According to r2SCAN, Mg₃Pt₄Ge₄ [Immm] has a spectral width of the indefinite-permittivity range of 0.00 eV and an avg. Im ε_inter for λ from 800 to 2500 nm of 35.
According to r2SCAN, Zr₄CoAu [P4/mcc] has a spectral width of the indefinite-permittivity range of 0.00 eV and an avg. Im ε_inter for λ from 800 to 2500 nm of 61.
According to r2SCAN, Mg₄PdIn₃ [P4/mmm] has a spectral width of the indefinite-permittivity range of 0.00 eV and an avg. Im ε_inter for λ from 800 to 2500 nm of 50.
At the r2SCAN level, Y₃TiNi₈ [R3m] shows a spectral width of the indefinite-permittivity range of 0.00 eV and an avg. Im ε_inter for λ from 800 to 2500 nm of 59.
According to r2SCAN, Ba₂Ag₃Zn₄Al [P4̄m2] has a spectral width of the indefinite-permittivity range of 0.00 eV and an avg. Im ε_inter for λ from 800 to 2500 nm of 46.
According to r2SCAN, CaNi2Zn3 [P6/mmm] has a spectral width of the indefinite-permittivity range of 0.00 eV and an avg. Im ε_inter for λ from 800 to 2500 nm of 29.
According to r2SCAN, CaYPdCu [Amm2] has a spectral width of the indefinite-permittivity range of 0.00 eV and an avg. Im ε_inter for λ from 800 to 2500 nm of 36.
At the r2SCAN level, YMg₇Cu₅ [Imm2] shows a spectral width of the indefinite-permittivity range of 0.00 eV and an avg. Im ε_inter for λ from 800 to 2500 nm of 55.
According to r2SCAN, BaIn4Ga [Cmcm] has a spectral width of the indefinite-permittivity range of 0.00 eV and an avg. Im ε_inter for λ from 800 to 2500 nm of 58.
According to r2SCAN, La₂Au₃Al₄Si₂ [Cmmm] has a spectral width of the indefinite-permittivity range of 0.00 eV and an avg. Im ε_inter for λ from 800 to 2500 nm of 33.
At the r2SCAN level, BaSr₃Mg₈ [P3m1] shows a spectral width of the indefinite-permittivity range of 0.00 eV and an avg. Im ε_inter for λ from 800 to 2500 nm of 45.
At the r2SCAN level, Pt₃GeBi₂ [Cmcm] shows a spectral width of the indefinite-permittivity range of 0.00 eV and an avg. Im ε_inter for λ from 800 to 2500 nm of 69.